Calculated properties

PBEsol predicts that Cu<sub>2</sub>SiSe<sub>3</sub> (space group Cc) has a cell volume V (24 atoms) of 486.2 Å³ and a volume per atom of 20.26 Å³.